CuHf$_{5}$Sb$_{3}$ [P6$_{3}$/mcm, hexagonal] was studied in PBEsol, quasi-harmonic to first order, at constant pressure, with the electrons' part, if any, where its C$_{p}$ at 300 K (PBEsol) equals 223.2 J/(mol K).
Within PBEsol, quasi-harmonic to first order, at constant pressure, NaRbSiF$_{6}$ [F-43m, cubic] is found to have a C$_{p}$ at 300 K (PBEsol) of 189.0 J/(mol K).
BiNiZr [F-43m, cubic] was studied in PBEsol, quasi-harmonic to first order, at constant pressure, where its C$_{p}$ at 300 K (PBEsol) equals 75.3 J/(mol K).
RuCa$_{2}$H$_{6}$ [Fm-3m, cubic] was studied in PBEsol, quasi-harmonic to first order, at constant pressure, where its C$_{p}$ at 300 K (PBEsol) equals 115.2 J/(mol K).
Yb2Ge [Fm-3m] was studied in PBEsol, quasi-harmonic to first order, at constant pressure, with the electrons' part, if any, where its C$_{p}$ at 300 K (PBEsol) equals 78.0 J/(mol K).
Within PBEsol, quasi-harmonic to first order, at constant pressure, with the electrons' part, if any, Nb$_{7}$B$_{6}$C$_{3}$ [Cmmm, orthorhombic] is found to have a C$_{p}$ at 300 K (PBEsol) of 282 J/(mol K).
Within PBEsol, quasi-harmonic to first order, at constant pressure, with the electrons' part, if any, PdP$_{3}$ (palladium triphosphide) [Im-3, cubic] is found to have a C$_{p}$ at 300 K (PBEsol) of 88.0 J/(mol K).
Within PBEsol, quasi-harmonic to first order, at constant pressure, ThSmB$_{4}$C$_{4}$ [P4/m, tetragonal] is found to have a C$_{p}$ at 300 K (PBEsol) of 148 J/(mol K).
Within PBEsol, quasi-harmonic to first order, at constant pressure, HfTi2B6 [P6/mmm] is found to have a C$_{p}$ at 300 K (PBEsol) of 137.7 J/(mol K).
Within PBEsol, quasi-harmonic to first order, at constant pressure, with the electrons' part, if any, Al4Si9P3 [P-4m2] is found to have a C$_{p}$ at 300 K (PBEsol) of 330 J/(mol K).
Within PBEsol, quasi-harmonic to first order, at constant pressure, BiSrLi [P4/nmm, tetragonal] is found to have a C$_{p}$ at 300 K (PBEsol) of 72.0 J/(mol K).
Ni$_{2}$SrP$_{4}$ [Fddd, orthorhombic] was studied in PBEsol, quasi-harmonic to first order, at constant pressure, with the electrons' part, if any, where its C$_{p}$ at 300 K (PBEsol) equals 157.5 J/(mol K).
AlP (aluminum monophosphide) [P4$_{2}$/mnm, tetragonal] was studied in PBEsol, quasi-harmonic to first order, at constant pressure, where its C$_{p}$ at 300 K (PBEsol) equals 41.6 J/(mol K). Experimentally, AlP (F-43m) has a heat capacity of 42 J/(mol K) (298 K).
Within PBEsol, quasi-harmonic to first order, at constant pressure, Y$_{3}$PaC$_{2}$H$_{4}$ [P-3m1, trigonal] is found to have a C$_{p}$ at 300 K (PBEsol) of 156 J/(mol K).
Within PBEsol, quasi-harmonic to first order, at constant pressure, with the electrons' part, if any, delafossite AgAlO2 [R-3m] is found to have a C$_{p}$ at 300 K (PBEsol) of 74.8 J/(mol K).
Sn$_{4}$Pb$_{3}$Rh$_{3}$ [Im-3m, cubic] was studied in PBEsol, quasi-harmonic to first order, at constant pressure, with the electrons' part, if any, where its C$_{p}$ at 300 K (PBEsol) equals 252 J/(mol K).